First-principles data

AlVO4 (space group P2/c) by r2SCAN => cell volume 109.3 Å³, number of atoms in the cell 12
K2PdPb (space group Fm-3m) by r2SCAN => cell volume (Z = 4) 508.3 Å³
MoCo7 (space group P-6m2) by r2SCAN (remark: doubtful) => unit cell volume 89.05 Å³, number of atoms in the cell 8
In2PBr (space group R3m) by PET-OMAD-S+D3(BJ) (machine-learned potential) => unit cell volume (hexagonal axes, 12 atoms) 358.5 Å³, volume per atom 29.88 Å³